Task: estimate the r²SCAN+rVV10 result for Rb2PoSe4 in C2/m, no. 12 (calculated at 300 K).
Answer: κph 0.95 W m-1 K-1, lattice contribution to thermal conductivity in the isotopically pure limit 0.95 W m-1 K-1, phonon thermal conductivity for a grain size of 100 nm 0.80 W m-1 K-1, phononic thermal diffusivity 0.76 mm²/s, CV per unit volume 1.24 MJ/(m³ K) and anharmonic phonon linewidth as a percentage of phonon frequency (weighted by heat capacity) 3.1

Q: What does r²SCAN+U give for CaMnSiO4 in Pnma (at 600 K)?
A: The κph is 2.6 W m-1 K-1, the lattice contribution to thermal conductivity in the isotopically pure limit is 2.7 W m-1 K-1, the phonon thermal conductivity for a grain size of 100 nm is 2.2 W m-1 K-1, the phononic thermal diffusivity is 0.90 mm²/s, the CV per unit volume is 2.92 MJ/(m³ K) and the anharmonic phonon linewidth as a percentage of phonon frequency (weighted by heat capacity) is 5.2.

Q: What does r²SCAN+rVV10 give for TlAgUSe3 in Cmcm, no. 63 (calculated at 300 K)?
A: The lattice thermal conductivity along the a axis is 0.99 W m-1 K-1, the lattice thermal conductivity along the b axis is 0.30 W m-1 K-1 and the κL,c is 0.67 W m-1 K-1.

Q: What does r²SCAN give for La3O3S in R-3, no. 148 (calculated at 300 K)?
A: The lattice thermal conductivity along the a axis is 9.5 W m-1 K-1, the lattice thermal conductivity along the b axis is 9.5 W m-1 K-1 and the κL,c is 6.0 W m-1 K-1.

Q: What does r²SCAN give for Zn2SnO4 in Cmmm, no. 65 (calculated at 600 K)?
A: The κph is 5.9 W m-1 K-1, the lattice contribution to thermal conductivity in the isotopically pure limit is 5.9 W m-1 K-1, the phonon thermal conductivity for a grain size of 100 nm is 4.4 W m-1 K-1, the phononic thermal diffusivity is 1.8 mm²/s, the CV per unit volume is 3.30 MJ/(m³ K) and the anharmonic phonon linewidth as a percentage of phonon frequency (weighted by heat capacity) is 5.8.

Q: What does r²SCAN give for perovskite CaTcO3 (calculated at 600 K)?
A: The lattice thermal conductivity along the a axis is 4.5 W m-1 K-1, the lattice thermal conductivity along the b axis is 4.4 W m-1 K-1 and the κL,c is 4.5 W m-1 K-1.

Task: estimate the r²SCAN result for BaYInO4 in P2_1/c, no. 14 (calculated at 600 K).
Answer: lattice thermal conductivity along the a axis 2.0 W m-1 K-1, lattice thermal conductivity along the b axis 2.0 W m-1 K-1 and κL,c 2.0 W m-1 K-1

Q: What does r²SCAN give for RbGaPH in P3m1, no. 156 (calculated at 300 K)?
A: The lattice thermal conductivity along the a axis is 3.2 W m-1 K-1, the lattice thermal conductivity along the b axis is 3.2 W m-1 K-1 and the κL,c is 2.1 W m-1 K-1.

Task: estimate the r²SCAN+U result for ZrMoO4 in C2/m, no. 12 (calculated at 600 K).
Answer: lattice thermal conductivity along the a axis 7.4 W m-1 K-1, lattice thermal conductivity along the b axis 8.0 W m-1 K-1 and κL,c 13 W m-1 K-1

Task: estimate the r²SCAN result for perovskite NaZnF3 (calculated at 300 K).
Answer: lattice thermal conductivity along the a axis 2.2 W m-1 K-1, lattice thermal conductivity along the b axis 2.5 W m-1 K-1 and κL,c 2.3 W m-1 K-1

Task: estimate the r²SCAN result for Si in C2/m (at 600 K).
Answer: κph 27 W m-1 K-1, lattice contribution to thermal conductivity in the isotopically pure limit 28 W m-1 K-1, phonon thermal conductivity for a grain size of 100 nm 13 W m-1 K-1, phononic thermal diffusivity 15 mm²/s, CV per unit volume 1.86 MJ/(m³ K) and anharmonic phonon linewidth as a percentage of phonon frequency (weighted by heat capacity) 0.83

Task: estimate the r²SCAN result for IrP3O9 in P-1, no. 2 (calculated at 300 K).
Answer: κph 6.1 W m-1 K-1, lattice contribution to thermal conductivity in the isotopically pure limit 6.1 W m-1 K-1, phonon thermal conductivity for a grain size of 100 nm 3.8 W m-1 K-1, phononic thermal diffusivity 3.3 mm²/s, CV per unit volume 1.82 MJ/(m³ K) and anharmonic phonon linewidth as a percentage of phonon frequency (weighted by heat capacity) 1.4

Q: What does r²SCAN give for GaAl7N8 in Cm, no. 8 (calculated at 300 K)?
A: The κph is 140 W m-1 K-1, the lattice contribution to thermal conductivity in the isotopically pure limit is 140 W m-1 K-1, the phonon thermal conductivity for a grain size of 100 nm is 37 W m-1 K-1, the phononic thermal diffusivity is 58 mm²/s, the CV per unit volume is 2.41 MJ/(m³ K) and the anharmonic phonon linewidth as a percentage of phonon frequency (weighted by heat capacity) is 0.22.

Q: What does r²SCAN give for HgZn3S4 in P-43m, no. 215 (calculated at 300 K)?
A: The κph is 4.0 W m-1 K-1, the lattice contribution to thermal conductivity in the isotopically pure limit is 4.2 W m-1 K-1, the phonon thermal conductivity for a grain size of 100 nm is 2.9 W m-1 K-1, the phononic thermal diffusivity is 2.2 mm²/s, the CV per unit volume is 1.80 MJ/(m³ K) and the anharmonic phonon linewidth as a percentage of phonon frequency (weighted by heat capacity) is 1.9.

Q: What does r²SCAN give for La3InS6 in P2_12_12, no. 18 (calculated at 300 K)?
A: The κph is 1.6 W m-1 K-1, the lattice contribution to thermal conductivity in the isotopically pure limit is 1.6 W m-1 K-1, the phonon thermal conductivity for a grain size of 100 nm is 1.3 W m-1 K-1, the phononic thermal diffusivity is 0.98 mm²/s, the CV per unit volume is 1.59 MJ/(m³ K) and the anharmonic phonon linewidth as a percentage of phonon frequency (weighted by heat capacity) is 2.4.

Task: estimate the r²SCAN result for CsSi(P2O7)F in P2_1, no. 4 (calculated at 600 K).
Answer: κph 1.3 W m-1 K-1, lattice contribution to thermal conductivity in the isotopically pure limit 1.3 W m-1 K-1, phonon thermal conductivity for a grain size of 100 nm 1.3 W m-1 K-1, phononic thermal diffusivity 0.54 mm²/s, CV per unit volume 2.42 MJ/(m³ K) and anharmonic phonon linewidth as a percentage of phonon frequency (weighted by heat capacity) 4.4

Task: estimate the r²SCAN result for Pt3CrO8 in P6_3mc, no. 186 (calculated at 600 K).
Answer: κph 15 W m-1 K-1, lattice contribution to thermal conductivity in the isotopically pure limit 15 W m-1 K-1, phonon thermal conductivity for a grain size of 100 nm 8.9 W m-1 K-1, phononic thermal diffusivity 4.7 mm²/s, CV per unit volume 3.28 MJ/(m³ K) and anharmonic phonon linewidth as a percentage of phonon frequency (weighted by heat capacity) 1.1

Task: estimate the r²SCAN result for Ca2ZnSnO5 in Cmc21 (at 600 K).
Answer: lattice thermal conductivity along the a axis 3.7 W m-1 K-1, lattice thermal conductivity along the b axis 1.7 W m-1 K-1 and κL,c 1.4 W m-1 K-1

Task: estimate the r²SCAN result for alpha-Na2PtO3 (calculated at 600 K).
Answer: κph 4.6 W m-1 K-1, lattice contribution to thermal conductivity in the isotopically pure limit 4.6 W m-1 K-1, phonon thermal conductivity for a grain size of 100 nm 3.9 W m-1 K-1, phononic thermal diffusivity 1.3 mm²/s, CV per unit volume 3.47 MJ/(m³ K) and anharmonic phonon linewidth as a percentage of phonon frequency (weighted by heat capacity) 2.9

Task: estimate the r²SCAN result for B4C in Cm (at 600 K).
Answer: κph 53 W m-1 K-1, lattice contribution to thermal conductivity in the isotopically pure limit 57 W m-1 K-1, phonon thermal conductivity for a grain size of 100 nm 27 W m-1 K-1, phononic thermal diffusivity 12 mm²/s, CV per unit volume 4.37 MJ/(m³ K) and anharmonic phonon linewidth as a percentage of phonon frequency (weighted by heat capacity) 0.55

Task: estimate the r²SCAN+rVV10 result for MgSn4Te5 in R-3m, no. 166 (calculated at 300 K) (remark: These force constants put the top of the spectrum at 202 cm⁻¹, where frozen waves give 222, so the fit is doubtful).
Answer: κph 0.97 W m-1 K-1, lattice contribution to thermal conductivity in the isotopically pure limit 0.98 W m-1 K-1, phonon thermal conductivity for a grain size of 100 nm 0.91 W m-1 K-1, phononic thermal diffusivity 0.73 mm²/s, CV per unit volume 1.33 MJ/(m³ K) and anharmonic phonon linewidth as a percentage of phonon frequency (weighted by heat capacity) 5.8

Q: What does r²SCAN give for ZnBeSe2 in I-42d, no. 122 (calculated at 300 K)?
A: The lattice thermal conductivity along the a axis is 18 W m-1 K-1, the lattice thermal conductivity along the b axis is 18 W m-1 K-1 and the κL,c is 18 W m-1 K-1.

Q: What does r²SCAN give for Sm3WO6(BO3) in P6_3, no. 173 (calculated at 300 K)?
A: The lattice thermal conductivity along the a axis is 2.8 W m-1 K-1, the lattice thermal conductivity along the b axis is 2.8 W m-1 K-1 and the κL,c is 3.2 W m-1 K-1.